compound & symmetry & theory & remark & result \\
\hline
InBP$_2$ & P3m1 & SCAN+rVV10 & doubtful: it includes the strain energy of another functional's geometry & heat of formation 0.09 eV/atom \\
B$_8$As$_7$P & P3m1 & DFT-PBEsol & - & calculated electronic band gap 0.92 eV \\
Zr$_3$Ni$_2$AuZn$_3$ & P$\bar{6}$2m & DFT (r2SCAN) & - & shear modulus G 59.4 GPa; Young's modulus E 156 GPa; transverse contraction ratio 0.32; calculated density 8.85 g/cm3; bulk modulus B 142 GPa; elastic anisotropy (universal index) 0.44 \\
GaAl$_2$ & Pnma & DFT (r2SCAN) & - & spectral reflectance R(λ) at 450 nm 92 %; spectral reflectance R(λ) at 550 nm 91 %; spectral reflectance R(λ) at 633 nm 90 %; spectral reflectance R(λ) at 650 nm 90 % \\